{"formula": "LuB2C2", "sg": "P4/mbm", "xc": "MACE-MPA-0 (machine-learned potential)", "unit cell volume (10 atoms) [Å³]": 95.19}
{"formula": "RbCu3O4", "sg": "P4/mmm", "xc": "r²SCAN+U+rVV10", "unit cell volume [Å³]": 123.5, "number of formula units Z": 1, "volume per atom [Å³]": 15.44}
{"formula": "KScHf2O6", "sg": "Amm2", "xc": "MACE-MPA-0 (machine-learned potential)", "unit cell volume (20 atoms) [Å³]": 281.3, "volume per atom [Å³]": 14.07}
{"formula": "MnInSn", "sg": "P4/mbm", "xc": "MACE-MPA-0 (machine-learned potential)", "unit cell volume (Z = 4) [Å³]": 246.0, "volume per atom [Å³]": 20.50}
{"formula": "Be2SeTe", "sg": "I-42d", "xc": "LDA", "unit cell volume [Å³]": 301.5, "number of formula units Z": 4, "volume per atom [Å³]": 18.85}
{"formula": "PtSbS", "sg": "P2_13", "xc": "rev-vdW-DF2", "unit cell volume [Å³]": 244.0, "number of formula units Z": 4, "volume per atom [Å³]": 20.33}
{"formula": "NaRuS2", "sg": "P-3m1", "xc": "HSE06", "unit cell volume [Å³]": 70.66, "number of atoms in the cell": 4}
{"formula": "Au2AgGa2", "sg": "P-3m1", "xc": "LDA", "unit cell volume (5 atoms) [Å³]": 88.92}
{"formula": "Pt2RhAl", "sg": "P4/mmm", "xc": "HSE12", "unit cell volume (Z = 1) [Å³]": 56.54}
{"formula": "Mg4Rh3Ir", "sg": "R-3m", "xc": "HSE06", "unit cell volume (hexagonal axes) [Å³]": 352.3, "number of formula units Z": 3}
{"formula": "spinel CuTi2S4", "xc": "LDA", "unit cell volume (Z = 8) [Å³]": 934.1}
{"formula": "RbKHfO2(O2)", "sg": "P2_1/c", "xc": "r2SCAN", "unit cell volume (28 atoms) [Å³]": 479.6}
{"formula": "AsF5 (arsenic(V) fluoride)", "sg": "I4/m", "xc": "LDA", "unit cell volume [Å³]": 142.0, "number of formula units Z": 2, "volume per atom [Å³]": 11.83}
{"formula": "CsAg2GaF6", "sg": "R3", "xc": "r²SCAN+rVV10", "unit cell volume (hexagonal axes) [Å³]": 466.8, "number of atoms in the cell": 30}
{"formula": "Lu2RhCuGe4", "sg": "Amm2", "xc": "SevenNet-0 (machine-learned potential)", "unit cell volume [Å³]": 291.8, "number of atoms in the cell": 16}
{"formula": "Mg2Pb (dimagnesium plumbide)", "sg": "Fm-3m", "xc": "r2SCAN", "unit cell volume (Z = 4) [Å³]": 318.4, "volume per atom [Å³]": 26.53}